DFT results

compound	symmetry	case	functional	result
hexagonal Y2TaAlC2	P63/mmc, No. 194	-	DFT (r2SCAN)	net spin moment 0.00 μB/atom
rhombohedral Zr3O	R-3c, No. 167	-	DFT (r2SCAN)	minimum over directions of the phonon-limited resistivity ρ at 300 K (r2SCAN, with SOC correction if any) 35.84 micro-ohm cm
tetragonal YZrGa4	I-4m2, No. 119	-	DFT (r2SCAN)	interband contribution to ε_2 at 3 eV 16; interband contribution to ε_2 at 5 eV 14
Sr2CaLaS4	P2/m	-	r²SCAN+rVV10	reflectance (λ = 450 nm) 11 %; reflectance (λ = 550 nm) 7 %; reflectance (λ = 633 nm) 6 %; reflectance (λ = 650 nm) 6 %
NbP(001)/CaO(100) junction	-	-	r²SCAN+rVV10	shortest distance across the interface 2.20 Å
monoclinic MnPt6Al5	C2/m, No. 12	-	DFT (r2SCAN)	(ρλ)_max (worst transport axis) 33.4 ×10⁻¹⁶ Ω m²
monoclinic NbWGe4(100) surface	C2/m, No. 12	12.5 Å thick	DFT (r2SCAN)	average nearest-neighbor distance ⟨d_NN⟩ 2.678 Å; height difference between the highest and lowest nuclei in the film 10.91 Å; closest atom–atom distance 2.625 Å
orthorhombic InAl3P3As	Pmm2, No. 25	+1.5% (001) biaxial strain, out-of-plane dimension fixed	SevenNet-l3i5 (machine-learned potential)	strain energy 4.907 meV atom⁻¹; average of the two in-plane principal stresses (tension taken as positive) 2.232 GPa
hexagonal Ta4SnC2As	P-6m2, No. 187	-	DFT (r2SCAN)	average partial charge on tantalum by Bader partitioning 1.49 e; average partial charge on tin by Bader partitioning -0.70 e; average partial charge on carbon by Bader partitioning -2.02 e; average partial charge on arsenic by Bader partitioning -1.22 e
trigonal barium metatantalate (BaTa2O6)	P-31m, No. 162	O vacancy	r²SCAN with HSE06 band edges	(−/2−) charge transition level above the VBM 5.40 eV; (−/2−) charge transition level below the CBM 0.53 eV
NaPbBiBr6	P-31c	-	r²SCAN+rVV10	electric field gradient (EFG) V_zz at sodium nuclei 0.075 ×10²¹ V/m²; Na-site field-gradient asymmetry parameter 0.00; Na NQCC (absolute value) 0.188 MHz; highest Na NQR frequency 0.094 MHz; electric field gradient (EFG) V_zz at lead nuclei 4.23 ×10²¹ V/m²; Pb-site field-gradient asymmetry parameter 0.00
triclinic AgCrF6	P-1, No. 2	-	r²SCAN+U shifted to the HSE06 gap	refractive index n (λ → ∞) 1.92; optical dielectric constant 3.68; RI at 589 nm 2.12; double refraction at long wavelengths 0.201; birefringence (λ = 589 nm) 0.283; energy at which direct absorption first reaches 1 per micrometre 2.57 eV
W4C3	I4/mmm	-	DFT (PBEsol)	enthalpy of formation 0.05 eV/atom
trigonal Ce6CdSi2S14	P3, No. 143	-	DFT (r2SCAN)	net magnetization 0.13 T
CaBi2NbO8	Cmmm	-	DFT (r2SCAN)	N(E_F) with SOC 0.15 per eV per atom
monoclinic NaLiV2Se3S	C2/m, No. 12	+3% (001) biaxial strain, out-of-plane dimension fixed	hybrid DFT (HSE06)	average nearest-neighbor distance ⟨d_NN⟩ 2.534 Å; smallest first-neighbour distance of vanadium 2.374 Å; distance from V to its farthest first-shell neighbor 2.522 Å
trigonal PdNi2Ag3In9	P3m1, No. 156	neutral Ni vacancy (next to 3 Ag and 8 In), 45-atom supercell, referenced to the pure elements	DFT (PBEsol)	defect formation enthalpy ΔH_f 0.54 eV
LiLaCl4	I41/a	-	r²SCAN+rVV10 shifted to the HSE06 gap	energy at which direct absorption first reaches 1 per micrometre 6.32 eV; calculated absorption onset relative to the band gap 0.11 eV; energy at which direct absorption first reaches 10 per micrometre 6.39 eV; direct optical absorption coefficient α at λ = 589 nm 0.00 per μm; theoretical maximum power conversion efficiency of a 0.5 μm thick solar cell from direct absorption 0.0 %
cubic Eu2MnH6	Fm-3m, No. 225	-	hybrid DFT (HSE06)	calculated energy band gap 1.96 eV
HgAl2S4	I-4	electrons	r²SCAN + spin-orbit coupling	maximum PF/τ at 300 K with a Seebeck coefficient of at least 100 μV/K in magnitude 2.2 ×10¹⁰ W/(m K² s); maximum PF/τ at 600 K with a Seebeck coefficient of at least 100 μV/K in magnitude 6.1 ×10¹⁰ W/(m K² s); maximum PF/τ at 900 K with a Seebeck coefficient of at least 100 μV/K in magnitude 16 ×10¹⁰ W/(m K² s)
InAl2PAs2	I-4m2	-	GW (G0W0 from PBE)	calculated energy band gap 1.93 eV
monoclinic Na3PaGe2S6	C2/m, No. 12	-	r²SCAN + spin-orbit coupling	hole-band spin splitting 0.00 meV; linear-in-k valence-band spin-splitting parameter 0.00 eV Å; SOC-induced conduction-band spin splitting 0.00 meV; spin-splitting parameter α of the conduction band 0.00 eV Å
tetragonal Ag2AlBS4	I-4, No. 82	-	hybrid DFT (HSE06)	calculated energy band gap 3.28 eV
monoclinic Ba(IO3)F	P21/c, No. 14	-	r²SCAN+rVV10	E_hull 0.0 meV atom⁻¹; cohesive energy 4.16 eV/atom; theoretical density 5.58 g cm⁻³; formation energy per atom including spin-orbit coupling -1.961 eV/atom